First-principles data

| compound | space group | system | functional | remark | result |
|---|---|---|---|---|---|
| CuNbO3F | P-1 | (010) surface, ending in O over Cu, from the bulk band edges | r²SCAN | - | surface electron affinity 5.60 eV |
| Sr2CuB2O6 (10-1) | P2_1/c | terminated by O (out of BO) over Sr, B (out of BO) and O, from the bulk band edges | HSE | - | surface electron affinity 1.80 eV |
| CaHgBr2 | R-3m | (11-20) surface, 10.4 Å film | r²SCAN | - | surface electron affinity 2.15 eV |
| MoLuO4Cl (001) | P-1 | 13.0 Å thick layer | r2SCAN+SOC | - | surface electron affinity 5.54 eV |
| InSrAsO (11-20) | P6_3mc | terminated by InSrAsO over InSrAsO, from the bulk band edges | HSE | - | surface electron affinity 2.81 eV |
| Sr3LaRhO6 | R-3c | (11-20) surface, ending in 2 Sr over 2 O, from the bulk band edges | r²SCAN | - | surface electron affinity 0.50 eV |
| NbO2I | - | bromine dopant on an iodine site (Br_I) in a sheet, Br doping level: 25% | r²SCAN | doubtful | electron affinity 5.03 eV |
| C10H8CoN8O2 (100) | P-1 | terminated by half a layer of O2H2 over half a layer of H, CNH2 (out of C2N2H2), half a layer of C, H, CN (out of C2N2H2), half a layer of H, H, half a layer of O2H2 and N, from the bulk band edges | HSE | - | surface electron affinity 3.50 eV |
| ZrBaN2 (100) | P4/nmm | terminated by ZrBaN2 over ZrBaN2, from the bulk band edges | HSE | - | surface electron affinity 1.18 eV |
| ordered In0.2Al0.8As0.6Sb0.4 (100) | C2 | 14.1 Å thick layer | HSE | - | surface electron affinity 4.31 eV |
| NdCsO2 (11-20) | P6_3/mmc | terminated by NdCsO2 over NdCsO2, from the bulk band edges | HSE | 4f levels left out | surface electron affinity -0.60 eV |
| BaCdAsF | P4/nmm | (100) surface, 13.1 Å film | r²SCAN | - | surface electron affinity 2.37 eV |
| PbO2 (lead dioxide) | C2/m | (100) slab, 7.8 Å thick layer | r2SCAN+rVV10 | - | surface electron affinity 7.08 eV |
| B5P2AsSb2 (100) | C2 | 11.5 Å thick layer | GGA-PBEsol | - | surface electron affinity 4.51 eV |
| Fe4BaO7 (10-11) | P6_3/m | terminated by half a layer of O over Ba (out of BaO2), 2 O (out of BaO2), Fe, Fe, O, half a layer of O and Fe, from the bulk band edges | r2SCAN+U | - | surface electron affinity 3.45 eV |
| FeCr2Se4 | C2/m | (010) surface, 7.2 Å film | HSE12 | doubtful | surface electron affinity 5.09 eV |
| MoCaSr2O6 (001) | Pmmn | terminated by half a layer of O over 2 Sr, from the bulk band edges | r²SCAN | - | surface electron affinity 3.59 eV |
| TiNaCs2Cl6 | - | (110)-cut slab, roughly 11 Å in thickness, outermost Cl sites occupied by F | r²SCAN | - | electron affinity 3.48 eV |
| TiSi2-type Al2Ru (111) | - | terminated by Al over Al and Ru, from the bulk band edges | HSE | - | surface electron affinity 3.26 eV |
| ordered In0.5Al0.5Cl2 (210) | Pnma | terminated by Cl over Cl and Cl, from the bulk band edges | HSE | - | surface electron affinity 2.56 eV |
| CuBSeS (110) | I2_12_12_1 | terminated by Se over CuB, from the bulk band edges | HSE | - | surface electron affinity 3.10 eV |
| ordered Mg0.2Hg0.8Te (001) | I-4m2 | terminated by half a layer of Hg over Te, Hg, Te, Hg, Te and Hg, from the bulk band edges | HSE | - | surface electron affinity 4.70 eV |
| CoV2BaO8 (10-10) | P-3 | 13.4 Å thick layer | HISS | - | surface electron affinity 6.02 eV |
| Ir2BaSi9 (001) | C2/c | terminated by Si over 2 Si, from the bulk band edges | HSE | - | surface electron affinity 3.90 eV |